Calculated properties

1. rock-salt SnTe, Ba at infinite dilution: r2SCAN+rVV10 (remark: it replaces Sn; with a chemical potential of -0.49 eV for the replaced atom) ΔH_sol (elemental solute reference) -3.47 eV